DFT results

We ran MS1 on ZnSiN2 in R3m (+2.25% shear strain between [1-100] and [0001]) and found that its total energy per atom referenced to zero strain is 1.362 meV per atom and its τ<sub>shear</sub> is 1.895 GPa.
We ran r2SCAN on TiDyO<sub>3</sub>Cl in C2/m, No. 12 and found that its VB1–VB2 splitting is 0.07 eV.
We ran r2SCAN+rVV10 on Sn<sub>2</sub>InI<sub>5</sub> in I4/mcm, No. 140 (remark: has imaginary modes) and found that its minimum phonon frequency (negative if imaginary) is -30 cm^-1, its upper limit of the phonon spectrum is 148 cm^-1 and its highest Γ-point LO phonon wavenumber is 147 cm^-1.
We ran r2SCAN on SrIrAs2 in R-3m and found that its mean net atomic charge of Sr from Bader analysis is 1.39 e, its mean net atomic charge of Ir from Bader analysis is -0.50 e and its mean net atomic charge of As from Bader analysis is -0.44 e.
We ran r2SCAN on Pd<sub>3</sub>CaSb<sub>2</sub> in C2/m, No. 12 and found that its intraband plasma frequency is 3.83 eV, its rms Fermi velocity ⟨v_F²⟩^(1/2) is 5.29 ×10⁵ m/s, its ρλ is 18.7 ×10⁻¹⁶ Ω m², its min. plasma freq. is 2.95 eV, its plasma frequency along the direction where it is highest is 4.56 eV and its figure of merit ρλ along the optimal transport axis is 12.8 ×10⁻¹⁶ Ω m².
We ran r2SCAN on Ru<sub>7</sub>Sr<sub>2</sub>B<sub>8</sub> in P4<sub>2</sub>/m, No. 84 and found that its stiffness coefficient c<sub>16</sub> is 7.0 GPa.
We ran r2SCAN on FeCuLa<sub>2</sub>O<sub>6</sub> in P2<sub>1</sub>/c, No. 14 and found that its ρ is 6.96 g/cc, its decomposition energy (negative if stable) is -25 meV per atom and its cohesive energy (E<sub>coh</sub>) is 5.90 eV/atom.
We ran r2SCAN+rVV10 on C6H4AgNO2 in P21/c and found that its N 2p electron count per atom (filled states) is 3.6, its nitrogen 2p band centre (filled states only, valence band top at zero) is -5.27 eV, its H 1s electron count per atom (filled states) is 0.7 and its hydrogen 1s band centre (filled states only, valence band top at zero) is -6.45 eV.
We ran r2SCAN on CaC2 in Immm and found that its ΔE<sub>hull</sub> is 97 meV per atom, its cohesive energy (E<sub>coh</sub>) is 5.91 eV/atom and its ρ is 2.17 g/cc. When CaC2 (C11 tetragonal, I4/mmm) is measured, the density is 2.22 g/cm³.
When InCsO<sub>2</sub> in R-3m, No. 166 is calculated with r2SCAN, the minimum optical phonon frequency ω<sub>min</sub> at the Γ point (imaginary modes negative) is 58.14 cm^-1, the mean clamped-ion dielectric constant is 4.201, the direction-averaged n(0) is 2.050 and the birefringence (n<sub>e</sub> − n<sub>o</sub>) is -0.094.
We ran r2SCAN on Ga<sub>2</sub>PdRu in Fm-3m, No. 225 and found that its unscreened Drude ħω_p is 5.32 eV, its energy of the lowest-lying plasmon is 19.31 eV, its α<sub>s</sub> (opaque sample) is 45 %, its visible light transmission (VLT) through a 10 nm film is 26 % and its average interband dielectric loss factor ε″ over the 800–2500 nm band is 24.
When orthorhombic tridymite (SiO2) in C2221 (+1.8% shear strain between [001] and [100]) is calculated with PBEsol, the conduction-band effective mass is 0.55 mₑ. Experiment gives SiO2 (amorphous) an electron mass of 0.5 m_e (film, tunnelling effective mass, thermally grown thin oxide, Fowler-Nordheim tunnelling).
When GaErF<sub>6</sub> in Fm-3m, No. 225 is calculated with r2SCAN+rVV10, the ρ is 4.50 g/cc and the decomposition energy (negative if stable) is 80 meV per atom.
We ran r2SCAN+rVV10 on Cu2MnSiTe4 in I-42m and found that its √⟨u²⟩ per Cartesian component for Cu at 298 K is 0.133 angstrom, its √⟨u²⟩ per Cartesian component for Mn at 298 K is 0.128 angstrom, its √⟨u²⟩ per Cartesian component for Si at 298 K is 0.103 angstrom and its √⟨u²⟩ per Cartesian component for Te at 298 K is 0.109 angstrom.
We ran r2SCAN on Ca<sub>5</sub>N<sub>2</sub>S<sub>2</sub> in C2/m, No. 12 and found that its c<sub>v</sub> at 298 K is 0.679 J g⁻¹ K⁻¹.
When Al<sub>4</sub>Mn<sub>3</sub>WSi<sub>4</sub> in C2, No. 5 is calculated with PBEsol+DMFT at 600 K with a fixed double counting, the share of the density of states projected onto magnetic ions at the poorer gap edge in dynamical mean-field theory (0 if there is no gap or a wide band sets it) is 0.00 %.
When PtHfSSe<sub>3</sub> in P3m1, No. 156 is calculated with r2SCAN+D3(BJ), the ρ is 7.773 g/cc, the average nearest-neighbor distance is 2.545 angstrom, the lattice parameter along the a axis is 3.694 angstrom, the c is 11.62 angstrom and the mean bond length between the Hf site and its 6 nearest neighbours is 2.605 angstrom.
When Ti<sub>2</sub>Zr<sub>2</sub>SbAs in I4mm, No. 107 is calculated with r2SCAN, the N(E<sub>F</sub>) is 0.52 per eV per atom.
We ran r2SCAN+rVV10 with HSE06 band edges on Nb at the Sn position (NbSn) in 1T-tin disulfide and found that its zero-phonon line energy E<sub>ZPL</sub> for capture of a hole by the defect with charge 0 is 1.23 eV, its relaxation energy E<sub>rel</sub> (hole capture, initial charge 0) is 0.29 eV, its mean phonon energy of the q → q + 1 hole-capture transition with q = 0 is 25 meV, its lower bound to the Huang-Rhys S factor for hole capture at a centre in charge state 0 is 11.8, its classical barrier ΔE<sub>b</sub> for non-radiative hole capture in the 0 charge state is 0.76 eV and its emission peak energy for radiative hole capture in charge state 0 is 0.94 eV.
We ran r2SCAN+rVV10 on Rb3LiPu2Se6 in C2/m and found that its closest Pu–Se contact distance is 2.83 angstrom, its closest Li–Se contact distance is 2.90 angstrom and its closest Rb–Se contact distance is 3.40 angstrom.
When Bi<sub>2</sub>YLiNaCs in Pmmn, No. 59 is calculated with r2SCAN, the mean atomic volume is 36.4 Å³ per atom.
We ran r2SCAN on GaScBi<sub>2</sub>O<sub>6</sub> in P2<sub>1</sub>/c, No. 14 and found that its bismuth electric field gradient (V<sub>zz</sub>) is -13.8 ×10²¹ V/m², its Bi-site field-gradient asymmetry parameter is 0.16, its Bi NQCC (absolute value) is 141 MHz, its highest nuclear quadrupole resonance frequency of bismuth is 23.4 MHz, its scandium electric field gradient (V<sub>zz</sub>) is 0.59 ×10²¹ V/m² and its Sc-site field-gradient asymmetry parameter is 0.69.
When Sn<sub>2</sub>Pd<sub>9</sub>Ta in P4/mmm, No. 123 is calculated with r2SCAN, the mean Bader basin volume V<sub>Bader</sub> of Ta is 12.8 Å3, the mean Bader basin volume V<sub>Bader</sub> of Pd is 16.1 Å3 and the mean Bader basin volume V<sub>Bader</sub> of Sn is 15.8 Å3.
When AgNiF5 in C2/c is calculated with r2SCAN+U, the mean net atomic charge of Ag from Bader analysis is 1.52 e, the mean net atomic charge of Ni from Bader analysis is 1.59 e and the mean net atomic charge of F from Bader analysis is -0.62 e.